When TiTaW3 [Fmm2] is calculated with LDA (remark: doubtful: it includes the strain energy of another functional's geometry), the ΔE_f is -0.04 eV per atom.